First-principles data

monoclinic titanium trisulfide (TiS3) (P21/m, No. 11)
functional: r2SCAN+rVV10
bulk modulus K: 44 GPa

ThMn3Au2 (P6/mmm)
functional: r²SCAN
bulk modulus K: 104 GPa

Ge(SeO3)2 (P21/c)
functional: r2SCAN+D4
bulk modulus K: 44 GPa

Ti2RhPdGa2 (P-6m2)
functional: PET-OMAD-S (machine-learned potential)
bulk modulus K: 155 GPa

tetragonal LaMgSi (I41md, No. 109)
functional: GGA-PBEsol
bulk modulus K: 61 GPa

Fe2SnSi (P4/mmm)
functional: MACE-MPA-0 (machine-learned potential)
bulk modulus K: 117 GPa

SrZnGe2 (Cmcm)
functional: r²SCAN
bulk modulus K: 57 GPa

CaNi4Si2 (P42/mnm)
functional: MACE-MPA-0 (machine-learned potential)
bulk modulus K: 127 GPa

cubic magnesium plumbide (Mg2Pb) (Fm-3m, No. 225)
functional: vdW-DF2
bulk modulus K: 26 GPa
lab value: bulk modulus 38.6 GPa (Voigt average from measured stiffnesses)

monoclinic aluminum niobate (AlNbO4) (P2/c, No. 13)
functional: GGA-PBEsol
bulk modulus K: 211 GPa

SrCu3 (R-3m)
functional: r²SCAN
bulk modulus K: 62 GPa

monoclinic CoMn2Ti2S8 (C2/m, No. 12)
functional: r²SCAN
bulk modulus K: 62 GPa

monoclinic GaVF4 (C2/c, No. 15)
functional: r2SCAN+U
bulk modulus K: 37 GPa

orthorhombic La2Pt2O3N (Fmmm, No. 69)
functional: HSE
bulk modulus K: 160 GPa

orthorhombic Y3Co2Ge7 (Cmmm, No. 65)
functional: r²SCAN
bulk modulus K: 104 GPa

cubic Sn6SiO8 (F-43m, No. 216)
functional: MACE-MPA-0 (machine-learned potential)
bulk modulus K: 25 GPa

tetragonal Ti2PtSi2 (P4/mbm, No. 127)
functional: GGA-PBEsol
bulk modulus K: 183 GPa

tetragonal Zr4GeAs (P4/mcc, No. 124)
functional: r²SCAN
bulk modulus K: 130 GPa

CuZnBi (F-43m)
functional: HSE
bulk modulus K: 69 GPa

tetragonal TaFeCo2 (P4/mmm, No. 123)
functional: r²SCAN
bulk modulus K: 235 GPa

monoclinic Sr2Mg2ZnCu3Si4 (Cm, No. 8)
functional: PET-OMat-S (machine-learned potential)
bulk modulus K: 65 GPa

tetragonal Zr2NiPdAu2In2 (P-4m2, No. 115)
functional: r²SCAN
bulk modulus K: 145 GPa

tetragonal magnesium germanium nitride (MgGeN2) (I-42d, No. 122)
functional: PET-OMat-S (machine-learned potential)
bulk modulus K: 144 GPa

Sr2ZnBiSb (Cmc21)
functional: r2SCAN+rVV10
bulk modulus K: 37 GPa

monoclinic In3AlN4 (Cm, No. 8)
functional: r²SCAN
bulk modulus K: 154 GPa

trigonal Sr3Ga3SbSi2O14 (P321, No. 150)
functional: r²SCAN
bulk modulus K: 111 GPa

Al3BAs2P2 (Fmm2)
functional: GGA-PBEsol
bulk modulus K: 92 GPa

strontianite (SrCO3) (Pnma)
functional: HSE06+D3, Reuss's bound, as under hydrostatic pressure
bulk modulus K: 63 GPa
lab value: bulk modulus 59 GPa (strontianite (aragonite type), single crystal, 298 K, adiabatic, aggregate from single-crystal stiffnesses, Brillouin spectroscopy)

monoclinic Ca2RhGe2 (C2/m, No. 12)
functional: r²SCAN
bulk modulus K: 68 GPa

monoclinic TiMoO4F2 (Pm, No. 6)
functional: r2SCAN+rVV10
bulk modulus K: 62 GPa

orthorhombic CaCuAsO4 (Imma, No. 74)
functional: r²SCAN
bulk modulus K: 88 GPa

tetragonal Pd12GaBi3 (P4/mmm, No. 123)
functional: r²SCAN
bulk modulus K: 148 GPa